DFT results

Calculations on Cs2KInBr4 in P2/m (at 6 GPa) with r²SCAN yield a distance from bromine to the furthest atom in its first coordination sphere of 3.400 Å and a volume change of -22.35 %.